DFT results

Q: What does rVV10 give for a 2D slab of MoTe2 (molybdenum ditelluride) (No. 187) (2 monolayers)?
A: The energy of cleavage is 0.32 J/m².

Task: estimate the rVV10 result for a sheet of Hf4Se5Te3 (Pm) (2 layers).
Answer: energy of cleavage 0.40 J/m²

Q: What does r²SCAN+rVV10 give for a 2D slab of TlOCl (thallium oxychloride) (No. 59) (3 monolayers)?
A: The energy of cleavage is 0.23 J/m².

Q: What does DFT (LDA) give for a 2D slab of MnTe2 (manganese ditelluride) (No. 164) (2 monolayers)?
A: The energy of cleavage is 0.34 J/m².

Q: What does rev-vdW-DF2 give for a 2D slab of RhSb3S8 (No. 166) (1L)?
A: The energy of cleavage is 0.35 J/m².

Q: What does rVV10 give for a sheet of NiCl2 (P63mc) (2 layers)?
A: The energy of cleavage is 0.31 J/m².

Task: estimate the PET-MAD-S 1.6+D3(BJ) (machine-learned potential) result for a 2D slab of Mo2SSeTe2 (No. 8) (4 monolayers).
Answer: energy of cleavage 0.51 J/m²

Task: estimate the r²SCAN+D3(BJ) result for a 2D slab of NbWSnS6 (No. 8) (2 monolayers).
Answer: energy of cleavage 0.41 J/m²

Q: What does rVV10 give for a 2D slab of SrH2S2 (No. 164) (1L)?
A: The energy of cleavage is 0.26 J/m².

Task: estimate the rVV10 result for a 2D slab of ordered PtS0.75Se1.25 (No. 8) (1L).
Answer: energy of cleavage 0.51 J/m²

Q: What does r²SCAN+D3(BJ)-ATM give for a sheet of AlPSiS (P3m1) (1 layer)?
A: The energy of cleavage is 0.23 J/m².

Task: estimate the rVV10 result for a 2D slab of HfNbSn2S8 (No. 6) (2 monolayers).
Answer: energy of cleavage 0.39 J/m²

Task: estimate the PET-OMat-S+D3(BJ) (machine-learned potential) result for a 2D slab of Hf2Pt3S7Se3 (No. 8) (2 monolayers).
Answer: energy of cleavage 0.44 J/m²

Task: estimate the rVV10 result for a 2D slab of Bi2Sb2S3Te3 (No. 6) (2 monolayers).
Answer: energy of cleavage 0.38 J/m²

Task: estimate the r²SCAN+rVV10 result for a 2D slab of ordered GeSe0.5Te0.5 (No. 26) (1L).
Answer: energy of cleavage 0.43 J/m²

Q: What does HSE06+D3 give for a 2D slab of ordered In0.25Ga0.75Se (No. 10) (2 monolayers)?
A: The energy of cleavage is 0.19 J/m².

Q: What does BEEF-vdW give for a 2D slab of HfV2SnS8 (No. 6) (2 monolayers)?
A: The energy of cleavage is 0.23 J/m².

Q: What does rVV10 give for a 2D slab of HfZrTaS6 (No. 149) (2 monolayers)?
A: The energy of cleavage is 0.43 J/m².

Q: What does rVV10 give for a 2D slab of YInSe3 (No. 156) (1L)?
A: The energy of cleavage is 0.45 J/m².

Task: estimate the DFT (LDA) result for a 2D slab of HfZr2NbS8 (No. 12) (2 monolayers).
Answer: energy of cleavage 0.30 J/m²

Q: What does DFT (LDA) give for a 2D slab of CuAs2Se (No. 156) (2 monolayers)?
A: The energy of cleavage is 0.89 J/m².

Task: estimate the rVV10 result for a 2D slab of TaSn3S4Se4 (No. 6) (3 monolayers).
Answer: energy of cleavage 0.38 J/m²

Q: What does r²SCAN+D3(BJ) give for a sheet of MgAu2F8 (C2/m) (2 layers)?
A: The energy of cleavage is 0.36 J/m².

Task: estimate the HSE06+D3 result for a 2D slab of ordered ReS0.5Se1.5 (No. 2) (1L).
Answer: energy of cleavage 0.32 J/m²

Q: What does PET-MAD-S 1.6+D3(BJ) (machine-learned potential) give for a 2D slab of ZrSnSe4 (No. 36) (2 monolayers)?
A: The energy of cleavage is 0.33 J/m².